Simulation summary

When VW₂Te₂Se₄ [#156] is calculated with r²SCAN+rVV10, the magnetization is 0.057 T and the spin polarization ratio at the Fermi level is -100 %.